RuLiGe (R-3m) was studied in r2SCAN (remark: the magnetic order is undecided), where its net moment equals 0.00 μB per formula unit.

Within r2SCAN+rVV10, ScAgTe₂ (P3m1) is found to have a net moment of 0.00 μB per formula unit.

TiSe₅ (Cmcm) was studied in rev-vdW-DF2, where its net moment equals 0.00 μB per formula unit.

Within r2SCAN+rVV10, UScCsS₅ (Cmcm) is found to have a net moment of 0.00 μB per formula unit.

Ni₂CuAgO₄ (P6₃/mmc) was studied in r2SCAN (remark: another spin order may be lower), where its net moment equals 2.0 μB per formula unit.

Within r2SCAN+SOC, RuRh (Pm-3m) (remark: another spin order may be lower) is found to have a net moment of 2.36 μB per formula unit.

TaW2MnB4 (Pmm2) was studied in r2SCAN, where its net moment equals 2.73 μB per formula unit.

Within r2SCAN, ZnPd₅Mg₂B₂ (P4/mbm) is found to have a net moment of 0.00 μB per formula unit.

Co₄Fe₃Ge₂ (P-3m1) was studied in r2SCAN, where its net moment equals 14.41 μB per formula unit.

Fe₂Ni₂N (P4/mmm) was studied in PBEsol, where its net moment equals 5.89 μB per formula unit.

Within r2SCAN, Li8Ba16Sc8AlSi15 (P1) (remark: the magnetic order is undecided) is found to have a net moment of 0.97 μB per formula unit.

WMnGaC (P-6m2) was studied in rev-vdW-DF2 (remark: another spin order may be lower), where its net moment equals 1.38 μB per formula unit.

IrRu₂VO₈ (Pm) was studied in BLYP, where its net moment equals 0.46 μB per formula unit.

TlPt₂ (Fd-3m) was studied in r2SCAN, where its net moment equals 0.00 μB per formula unit.

In₃Au₂Co (P3m1) was studied in PBEsol (remark: another spin order may be lower), where its net moment equals 1.40 μB per formula unit.

Zn₆PrLaSi₄ (P6/mmm) was studied in PBEsol (remark: another spin order may be lower), where its net moment equals 2.25 μB per formula unit.

Al₆Ni₄MgSiO₁₆ (I-42d) was studied in r2SCAN, where its net moment equals 0.00 μB per formula unit.

NbMnGe (P-62m) was studied in LAK (remark: other calculations of this phase find no net moment), where its net moment equals 2.95 μB per formula unit.

Al₂SbP (P-4m2) was studied in r2SCAN+rVV10, where its net moment equals 0.00 μB per formula unit.

Mg₂Sr₂LiN₃ (P3m1) was studied in r2SCAN, where its net moment equals 0.00 μB per formula unit.

Pr2Ni2I (P63/mmc) was studied in HSEsol, where its net moment equals 4.98 μB per formula unit.

BiCs₄O₃I (P3m1) was studied in r2SCANh, where its net moment equals 0.00 μB per formula unit.

AlHSe (P4₂/mmc) was studied in r2SCAN, where its net moment equals 0.00 μB per formula unit.

Co₇Fe₂Mn₅ (P4/mmm) was studied in r2SCAN (remark: another spin order may be lower), where its net moment equals 30.17 μB per formula unit.